Ta3W2CN4 in P3m1, #156 was studied in r2SCAN, where its unit cell volume equals 106.1 Å³ and its number of atoms in the cell equals 10. Zr2TiMo9 in Immm, #71 was studied in HSEsol, where its unit cell volume (Z = 2) equals 382.8 Å³ and its volume per atom equals 15.95 Å³.